Calculated properties

CoPd12Zn3 (space group P4/mmm) | r2SCAN meta-GGA | energy above the convex hull 43 meV atom⁻¹ | cohesive energy per atom 3.88 eV atom⁻¹ | electronic density of states at the Fermi level N(EF) 0.98 per eV per atom | bare electronic specific heat coefficient γ 37.1 mJ/(mol K²) | calculated density 11.01 g cm⁻³
Ca2Pd3Pt6Sr (space group R-3m) | r2SCAN meta-GGA | energy above the convex hull 5 meV atom⁻¹ | cohesive energy per atom 5.15 eV atom⁻¹ | electronic density of states at the Fermi level N(EF) 0.58 per eV per atom | bare electronic specific heat coefficient γ 16.3 mJ/(mol K²) | calculated density 12.36 g cm⁻³ | formation energy per atom including spin-orbit coupling -0.771 eV atom⁻¹
CaSr2 (space group Cmcm) | r2SCAN meta-GGA | cohesive energy per atom 1.90 eV atom⁻¹ | electronic density of states at the Fermi level N(EF) 0.44 per eV per atom | bare electronic specific heat coefficient γ 3.15 mJ/(mol K²) | calculated density 2.30 g cm⁻³
PtRu (space group R-3m) | PBEsol+DMFT | Sommerfeld coefficient γ 8.756 mJ/(mol K²)
Ba3Sn (space group P63/m) | r2SCAN meta-GGA | energy above the convex hull 60 meV atom⁻¹ | cohesive energy per atom 2.86 eV atom⁻¹ | electronic density of states at the Fermi level N(EF) 0.57 per eV per atom | bare electronic specific heat coefficient γ 5.36 mJ/(mol K²) | calculated density 4.79 g cm⁻³ | formation energy per atom including spin-orbit coupling -0.518 eV atom⁻¹
BiO6RhRu (space group P42nm) | r2SCAN meta-GGA | energy above the convex hull 80 meV atom⁻¹ | cohesive energy per atom 4.49 eV atom⁻¹ | electronic density of states at the Fermi level N(EF) 0.10 per eV per atom | bare electronic specific heat coefficient γ 2.16 mJ/(mol K²) | calculated density 7.97 g cm⁻³ | formation energy per atom including spin-orbit coupling -0.987 eV atom⁻¹
BeCdGe2P4 (space group I-4) | DFT (PBEsol) | lowest zone-center optical phonon frequency (negative if imaginary) 87.58 cm-1 | mean coefficient of linear thermal expansion at room temperature 4.952 ×10⁻⁶ K⁻¹ | thermodynamic Grüneisen parameter γth at room temperature 0.668 | Cp (300 K) 170.08 J/(mol K) | third-law entropy at 298.15 K 199.84 J/(mol K)
Pd3Te4 (space group C2/m) | r2SCAN meta-GGA | energy above the convex hull 12 meV atom⁻¹ | cohesive energy per atom 3.40 eV atom⁻¹ | electronic density of states at the Fermi level N(EF) 0.44 per eV per atom | bare electronic specific heat coefficient γ 7.21 mJ/(mol K²) | calculated density 8.33 g cm⁻³ | formation energy per atom including spin-orbit coupling -0.338 eV atom⁻¹
Ga3Ir2RhZr3 (space group P-62m) | PBEsol+DMFT | Sommerfeld coefficient γ 9.945 mJ/(mol K²)
TaMo3 (space group P21/m) | r2SCAN meta-GGA | energy above the convex hull 7 meV atom⁻¹ | cohesive energy per atom 6.35 eV atom⁻¹ | electronic density of states at the Fermi level N(EF) 0.39 per eV per atom | bare electronic specific heat coefficient γ 3.72 mJ/(mol K²) | calculated density 12.06 g cm⁻³ | formation energy per atom including spin-orbit coupling -0.137 eV atom⁻¹
PdSb2Sm (space group P4/nmm) | r2SCAN, quasi-harmonic to first order, at constant pressure, with the electrons' part, if any | Cp(300 K) from r2SCAN 101.6 J/(mol K)
Ag4P2Sr (space group R-3m) | r2SCAN meta-GGA | energy above the convex hull 76 meV atom⁻¹ | cohesive energy per atom 3.20 eV atom⁻¹ | electronic density of states at the Fermi level N(EF) 0.07 per eV per atom | bare electronic specific heat coefficient γ 1.12 mJ/(mol K²) | calculated density 6.94 g cm⁻³
Ru2CoNi2Al5 (space group P4/mmm), (110) surface, 4.2 Å film | PBEsol+DMFT | Sommerfeld coefficient γ 30.15 mJ/(mol K²)
AuTiW (space group P-3m1) | PBEsol+DMFT | Sommerfeld coefficient γ 7.263 mJ/(mol K²)
Al2NTi6 (space group Fm-3m) | PBEsol+DMFT | Sommerfeld coefficient γ 36.711 mJ/(mol K²)
Mg4In7Bi (space group C2/m) | r2SCAN meta-GGA | energy above the convex hull 80 meV atom⁻¹ | cohesive energy per atom 2.22 eV atom⁻¹ | electronic density of states at the Fermi level N(EF) 0.37 per eV per atom | bare electronic specific heat coefficient γ 10.4 mJ/(mol K²) | calculated density 6.17 g cm⁻³ | formation energy per atom including spin-orbit coupling -0.056 eV atom⁻¹